| Crystal | Space group | Theory | Result |
|---|---|---|---|
| Rb₂K₃OsO₆ | C2/m | DFT-r2SCAN | average net Bader charge per Rb atom 0.84 e; average net Bader charge per K atom 0.83 e; average net Bader charge per Os atom 2.72 e; average net Bader charge per O atom -1.15 e |
| Sr₂CaPt₂ | P4/mbm | DFT-r2SCAN | average net Bader charge per Sr atom 1.28 e; average net Bader charge per Pt atom -1.72 e |
| Tl5ICl8 | I-4 | r2SCAN+rVV10 | average net Bader charge per Tl atom 0.73 e; average net Bader charge per I atom 1.15 e; average net Bader charge per Cl atom -0.60 e |
| In2V2O7 | Cm | r2SCAN+U | average net Bader charge per In atom 2.01 e; average net Bader charge per V atom 2.17 e; average net Bader charge per O atom -1.19 e |
| Sr₂Ir₃ZnGa₄ | P-4m2 | DFT-r2SCAN | average net Bader charge per Sr atom 1.40 e; average net Bader charge per Ir atom -1.36 e; average net Bader charge per Zn atom 0.06 e; average net Bader charge per Ga atom 0.31 e |
| MnZn3 | P63/mmc | DFT-r2SCAN | average net Bader charge per Mn atom 0.47 e; average net Bader charge per Zn atom -0.16 e |
| C₁₂H₂₄CoN₁₈O₁₀ | P-1 | r2SCAN+rVV10 | average net Bader charge per Co atom 1.50 e; average net Bader charge per C atom 1.74 e; average net Bader charge per O atom -1.26 e; average net Bader charge per N atom -1.37 e; average net Bader charge per H atom 0.62 e |
| Nb₂V₃Si | P6₃/mmc | DFT-r2SCAN | average net Bader charge per Nb atom 0.52 e; average net Bader charge per V atom 0.11 e; average net Bader charge per Si atom -1.38 e |
| C12H17NO3 | P-1 | r2SCAN+rVV10 | average net Bader charge per C atom 0.21 e; average net Bader charge per H atom 0.08 e; average net Bader charge per O atom -1.09 e; average net Bader charge per N atom -0.59 e |
| Sr6Zn2N | P21/c | DFT-r2SCAN | average net Bader charge per Sr atom 1.13 e; average net Bader charge per Zn atom -2.37 e; average net Bader charge per N atom -2.07 e |
| K2YUS4 | P2/m | r2SCAN+rVV10 | average net Bader charge per K atom 0.80 e; average net Bader charge per Y atom 2.01 e; average net Bader charge per U atom 1.93 e; average net Bader charge per S atom -1.39 e |
| GeF₂ | C2/c | r2SCAN+rVV10 | average net Bader charge per Ge atom 1.52 e; average net Bader charge per F atom -0.76 e |
| MnBe₂ | P6₃/mmc | DFT-r2SCAN | average net Bader charge per Mn atom -0.11 e |
| CaFeO₂Cl | C2/m | r2SCAN+U | average net Bader charge per Ca atom 1.61 e; average net Bader charge per Fe atom 1.85 e; average net Bader charge per O atom -1.32 e; average net Bader charge per Cl atom -0.83 e |
| Pd₂CuBi | P4/mmm | DFT-r2SCAN | average net Bader charge per Pd atom -0.33 e; average net Bader charge per Cu atom 0.21 e; average net Bader charge per Bi atom 0.44 e |
| K2NaBiCl6 | P21/c | r2SCAN+rVV10 | average net Bader charge per K atom 0.87 e; average net Bader charge per Na atom 0.88 e; average net Bader charge per Bi atom 1.76 e; average net Bader charge per Cl atom -0.73 e |
| Sc₄RuPt₂ | R-3m | DFT-r2SCAN | average net Bader charge per Sc atom 1.56 e; average net Bader charge per Ru atom -1.37 e; average net Bader charge per Pt atom -2.44 e |
| HfIn3 | I4/mmm | DFT-r2SCAN | average net Bader charge per Hf atom 1.13 e; average net Bader charge per In atom -0.38 e |
| CeBeH₅ | Imm2 | DFT-r2SCAN | average net Bader charge per Ce atom 1.83 e; average net Bader charge per Be atom 1.64 e; average net Bader charge per H atom -0.69 e |
| SrAu2SiTe4 | I222 | r2SCAN+rVV10 | average net Bader charge per Sr atom 1.54 e; average net Bader charge per Au atom -0.24 e; average net Bader charge per Si atom 0.82 e; average net Bader charge per Te atom -0.47 e |
| Nd₈CoGa₃ | P6₃mc | DFT-r2SCAN | average net Bader charge per Nd atom 0.97 e; average net Bader charge per Co atom -2.05 e; average net Bader charge per Ga atom -1.89 e |
| SrPd₅P₃ | Cmcm | DFT-r2SCAN | average net Bader charge per Sr atom 1.47 e; average net Bader charge per Pd atom -0.13 e; average net Bader charge per P atom -0.28 e |
| La6SiP4 | Cmcm | r2SCAN+rVV10 | average net Bader charge per La atom 1.52 e; average net Bader charge per Si atom -1.97 e; average net Bader charge per P atom -1.79 e |
| Y3ScGa2 | Ibam | DFT-r2SCAN | average net Bader charge per Y atom 1.31 e; average net Bader charge per Sc atom 1.11 e; average net Bader charge per Ga atom -2.52 e |